r²SCAN gives tetragonal Ti₂PtZn₂ [I4/mmm] a Zn–Zn nearest-neighbor distance of 2.65 Å and a shortest Ti–Pt bond length of 2.77 Å.
HSEsol predicts that orthorhombic ZrSnO₄ [Cmmm] has a calculated minimum vertical gap between the valence and conduction bands of 4.00 eV, a theoretical density of 6.22 g/cm^3 and a ΔE vs. competing phases of 48 meV atom⁻¹.
HSE gives orthorhombic HfPt₅ [Cmmm] a minimum optical phonon frequency ω_min at the Γ point (imaginary modes negative) of 95.60 cm⁻¹.
r²SCAN gives tetragonal IrPtAg [P4/nmm] a mean Bader charge on iridium atoms of 0.10 e, a mean Bader charge on platinum atoms of -0.23 e and a mean Bader charge on silver atoms of 0.12 e.
In the lab, CaO (Fm-3m) shows a C44 of 80.6 GPa (lime, single crystal, 298 K). SCAN gives rocksalt CaO a second-order elastic constant C33 of 237 GPa, a second-order elastic constant C44 of 79.7 GPa and a second-order elastic constant C66 of 79.7 GPa.
r²SCAN gives hexagonal Er₂Zr₃Sn₄ [P6₃/mcm] a bulk modulus B of 89 GPa.
r²SCAN+SOC gives the hexagonal IrZnIn₂(112̄0) surface [P6₃/mmc] (11.1 Å thick film) an E_vac − E_F of 4.46 eV.
r²SCAN+rVV10 gives PtSeS/PtTeS bilayer an areal binding energy of 15.44 meV/Å^2, an interlayer spacing of 3.223 Å and an interfacial dipole step ΔV of -0.097 eV.